First-principles data

According to r²SCAN, a neutral Cu monovacancy (V_Cu) in YCu4Al8 [I4/mmm, #139] (Cu-rich) has a defect formation energy without geometry optimisation of 1.08 eV and a Δμ_tot of 0.0 μB.

According to r2SCAN+rVV10, a neutral Te monovacancy (V_Te) in GeTe2 [I-42d, #122] (Te-rich) has a defect formation energy without geometry optimisation of 1.74 eV and a Δμ_tot of 0.0 μB.

At the r²SCAN level, a neutral Ni monovacancy (V_Ni) in MoNiP [P-62m, #189] (Ni-rich) shows a defect formation energy without geometry optimisation of 1.05 eV and a Δμ_tot of 0.0 μB.

According to r²SCAN, a neutral Ba monovacancy (V_Ba) in ordered Ba0.25Sr0.75TiO3 [P4/mmm, #123] (Ba-rich) has a defect formation energy without geometry optimisation of 10.09 eV.